First-principles data

r²SCAN predicts that intermetallic EuNi2Ga3 in Cmcm has a unit-cell volume (Z = 4) of 394.6 Å³.

GGA-PBE gives monoclinic AlNbO4 in C2/m a unit-cell volume of 290.0 Å³ and a number of formula units Z of 4.

GGA-PBEsol predicts that AgCdHgAlTe4 in I-4 has a volume of the conventional unit cell (16 atoms) of 513.5 Å³ and a volume per atom of 32.09 Å³.

r²SCAN predicts that bcc calcium metal has a unit cell volume (2 atoms) of 86.73 Å³ and a volume per atom of 43.37 Å³.

r²SCAN predicts that NaAlSiO4 in Pca21 has a volume of the unit cell of 740.9 Å³ and a number of atoms in the cell of 56.

GGA-PBE predicts that SiO2 in I-4 has a volume of the conventional unit cell (24 atoms) of 394.6 Å³.

r²SCAN gives Y2SiGeO7 in Cm a conventional cell volume (Z = 2) of 298.7 Å³.

PET-MAD-S 1.6 (machine-learned potential) gives intermetallic NbSn2 in I4/mcm a unit cell volume (12 atoms) of 269.6 Å³ and a volume per atom of 22.46 Å³.

PBE+D3(BJ) predicts that hafnium iodide in P2/c has a unit cell volume (Z = 2) of 396.3 Å³ and a volume per atom of 39.63 Å³.

r²SCAN gives Ca3In2Ge3 (calcium indium germanide) in Cmcm a unit cell volume of 792.6 Å³ and a number of atoms in the cell of 32.

PET-OMat-S (machine-learned potential) predicts that Ge3N4 in P31c has a unit cell volume (Z = 4) of 357.6 Å³ and a volume per atom of 12.77 Å³.

r²SCAN predicts that intermetallic Rh2Zn3 in I4/mmm has a volume of the conventional unit cell (Z = 2) of 133.8 Å³.

r²SCAN gives K6SrBi in P4/nmm a volume of the conventional unit cell (Z = 2) of 1067 Å³.

r²SCAN predicts that Sm4MgRu in F-43m has a conventional cell volume of 2700 Å³ and a number of atoms in the cell of 96.

r²SCAN predicts that Mo3NiB3 (molybdenum nickel boride) in Cmcm has a unit cell volume of 286.7 Å³ and a number of formula units Z of 4.

r²SCAN predicts that Ba2Zr2O5 (barium zirconium oxide) in P4/mmm has a unit-cell volume of 148.2 Å³ and a number of atoms in the cell of 9.

r²SCAN predicts that MgZn4 in I4/m has a conventional cell volume of 154.4 Å³ and a number of formula units Z of 2.

HSEsol+SOC predicts that intermetallic Mg3Y3Au2Ag in P-62m has a volume of the unit cell of 200.5 Å³ and a number of formula units Z of 1.

r²SCAN predicts that Mo2O3 in R-3c has a unit cell volume (hexagonal axes, Z = 6) of 315.2 Å³ and a volume per atom of 10.51 Å³.

HSE06 predicts that Ca2GaSnN (calcium gallium tin nitride) in P4/mmm has a unit cell volume of 103.4 Å³ and a number of formula units Z of 1.

MACE-MPA-0 (machine-learned potential) predicts that intermetallic InGa2Bi3 in P2/m (remark: doubtful) has a conventional cell volume (Z = 1) of 165.7 Å³.

LDA predicts that B3N2P in Imm2 has a cell volume of 89.96 Å³, a number of formula units Z of 2 and a volume per atom of 7.496 Å³.

r2SCAN+U predicts that TiVO4 (titanium vanadium oxide) in Amm2 has a cell volume of 122.6 Å³ and a number of formula units Z of 2.

r2SCAN+rVV10 predicts that SrLa2I6 (strontium lanthanum iodide) in Fmmm has a unit-cell volume (36 atoms) of 1333 Å³.

r²SCAN predicts that Ca2In3Ga in Pmm2 has a conventional cell volume of 155.3 Å³ and a number of formula units Z of 1.

r2SCAN+rVV10 gives Bi4S3OCl4 in P3m1 a volume of the unit cell of 323.5 Å³, a number of atoms in the cell of 12 and a volume per atom of 26.96 Å³.

GGA-PBE predicts that clathrate-I Ba4Au3Ge20 has a unit cell volume of 1319 Å³, a number of atoms in the cell of 54 and a volume per atom of 24.43 Å³.

r2SCAN+rVV10 predicts that CrSiS3 in R-3 has a cell volume (hexagonal axes, 30 atoms) of 567.0 Å³.

GFN1-xTB (tight binding) gives Ge9Si in R3m a unit-cell volume (hexagonal axes) of 723.9 Å³, a number of formula units Z of 3 and a volume per atom of 24.13 Å³.

HSE06 gives Cs4Ag2AsBi in Amm2 a cell volume of 666.1 Å³, a number of atoms in the cell of 16 and a volume per atom of 41.63 Å³.

r²SCAN gives CsLaO2 (cesium lanthanum oxide) in P63/mmc a volume of the conventional unit cell (Z = 2) of 169.2 Å³.

HSE06 predicts that barium pyrocarbonate in C2/c has a unit cell volume of 561.0 Å³ and a number of formula units Z of 4.